1. AuEuPt in Pnma: DFT-PBE largest atomic moment 6.60 μB, magnetisation 1.18 T, size of the spin polarisation at Fermi level 83 %, lead of parallel spins over the best other order 1 meV per magnetic atom
2. GeMg5Sb2 in R-3m: DFT-HSE06 calculated least direct gap 1.62 eV
3. B2 AlRu in Pm-3m, at 5 GPa: WC density of states within about 0.2 eV of the Fermi level 0.772 states/eV per atom, mean Fermi velocity 5.693 10⁵ m/s
4. C2SiW in P3m1: DFT-PBEsol lowest optical phonon at the zone centre (negative if imaginary) 147.1 cm⁻¹
5. Pb2Sn8Se5Te5 in Cm: DFT-HSE06 calculated smallest direct gap 0.346 eV
6. Po5Rb2Sn in I4/mcm: r2SCAN+rVV10 formation energy -0.5 eV per atom
7. Ag2LiO4V in I-4: DFT-r2SCAN density 5.34 g/cm³, energy above competing phases 10 meV/atom, cohesive energy 4.60 eV/atom
8. CaFe2Si2 in I4/mmm: DFT-PBE density 4.49 g/cm³, energy above competing phases 9 meV/atom, cohesive energy 4.62 eV/atom, states at Fermi level 0.71 per eV per atom
9. PbS2Zn in Pnma: DFT-HSE06 calculated least direct gap 2.62 eV, calculated band gap with spin-orbit coupling 2.37 eV
10. α-Sc, -4.5% uniaxial strain along [0001], other dimensions held: DFT-r2SCAN density of states within about 0.2 eV of the Fermi level 1.741 states/eV per atom, mean Fermi velocity 2.682 10⁵ m/s, Drude plasma energy (mean over directions) 4.094 eV, Drude plasma energy (in the basal plane) 3.370 eV, Drude plasma energy (along c) 5.250 eV, resistivity times mean free path, ρλ (mean over directions) 8.833 10⁻¹⁶ Ω m²
11. AuCu3OS (11-20) in R3m, 6.6 Å film: DFT-HSE06 calculated band gap 2.2 eV
12. CuSr in P6_3/mmc, wavelength: 555, thickness: 10: DFT-PBEsol least plasma energy over polarisations 3.67 eV, ratio of the second-greatest to the greatest of the three principal plasma energies 0.93, reflectance at 555 nm 59 %, plasmonic quality −ε1/ε2 at 555 nm 1.04, lightness L* 82, redness a* 5
13. Rb3TaTe5 in P6_3/m: r2SCAN+rVV10 formation energy -0.8 eV per atom
14. open-framework Si (Si24) in Cmcm, V_Si⁰ (site 1 of 3), 36-atom cell: DFT-HSE06 (remark: doubtful: the moment doesn't fit the electron count, so bands are partly filled on this k-mesh) calculated gap between filled and empty levels 0.000 eV, net spin moment of the cell 1.499 μB, largest spin moment on one atom 0.221 μB
15. KSbSn in P6_3mc: r2SCAN+rVV10 lowest optical vibration at Γ 35 cm⁻¹, highest vibration at Γ, with the longitudinal shift 182 cm⁻¹
16. Al2InN6Sc3 in Cm: DFT-r2SCAN mean distance from Sc to its 6 nearest neighbours 2.230 Å, mean distance from Al to its 6 nearest neighbours 2.137 Å